Calculated properties

[rVV10] Mo₂S₃Se (space group Pmc2₁, No. 26), 2D slab, 1 layer (remark: doubtful): conduction band minimum below the vacuum level = 4.57 eV
[r2SCAN+rVV10] AlTe (aluminum monotelluride) (space group P6₃/mmc, No. 194): formation energy = -0.44 eV/atom
[PET-OMat-S (machine-learned potential)] full-Heusler Rh₂SnZr: average volume per atom = 17.4 Å³ per atom
[DFT-HSE06] YbTe (ytterbium telluride) (space group Fm3̄m, No. 225): hole Fermi surface complexity factor (HSE06) = 1.7, HSE06 hole effective mass along the lightest direction = 1.20 m0, mh* in the heaviest direction (HSE06) = 1.20 m0, minimum vertical separation between the two highest valence bands near the VBM (HSE06) = 0.00 eV, assured HSE06 complexity factor for holes = 1.7, assured HSE06 hole DOS effective mass = 1.70 m0
[r2SCAN+rVV10] GeIn₄STe₆ (space group P3̄m1, No. 164), on the lattice of GeAs4STe6: mean density of states in a window of roughly ±0.4 eV centred on EF = 0.292 states/eV per atom
[DFT-PBEsol] Ag₄BaCd (041) surface (space group Cmmm, No. 65): specific surface energy = 0.76 J m⁻²
[r2SCAN + SOC] 4H-gallium selenide, CB electrons: thermopower S with 1e+18 carriers/cm³ at 600 K = -616 uV/K, thermopower S with 1e+19 carriers/cm³ at 600 K = -420 uV/K, thermopower S with 1e+20 carriers/cm³ at 600 K = -237 uV/K, thermopower S with 1e+21 carriers/cm³ at 600 K = -93 uV/K
[r2SCAN+rVV10 with HSE06 band edges] 1L-MgBr₂/1L-MoS₂: band offset CBM(MgBr₂) − CBM(MoS₂) = 2.03 eV
[DFT-r2SCAN] Ag₅Au₄Pt₂ (space group P2/m, No. 10): interband imaginary permittivity ε″ at 0.5 eV = 47, interband imaginary permittivity ε″ at 0.75 eV = 37, interband imaginary permittivity ε″ at 1 eV = 38, interband imaginary permittivity ε″ at 1.25 eV = 28, interband imaginary permittivity ε″ at 1.5 eV = 22, interband imaginary permittivity ε″ at 2 eV = 16
[DFT-r2SCAN] CoSc₂Zr (space group P4/mmm, No. 123): unscreened Drude ħω_p = 2.88 eV, lowest bare plasma energy over all polarisations = 1.83 eV, ħω of the lowest plasmon = 8.50 eV, solar absorptivity of the opaque material = 45 %, visible transmittance T_vis at a film thickness of 10 nm = 22 %, width of the hyperbolic region = 0.00 eV
[DFT-r2SCAN] SrPdAl (space group Pnma): interband imaginary permittivity ε″ at 0.5 eV = 62, interband imaginary permittivity ε″ at 0.75 eV = 46, interband imaginary permittivity ε″ at 1 eV = 35, interband imaginary permittivity ε″ at 1.25 eV = 26, interband imaginary permittivity ε″ at 1.5 eV = 20, interband imaginary permittivity ε″ at 2 eV = 14
[DFT-r2SCAN] Pu₂S₆TiTl₃ (space group C2/m, No. 12): dNN(Ti–S) = 2.55 Å, dNN(Pu–S) = 2.77 Å, dNN(Tl–S) = 3.17 Å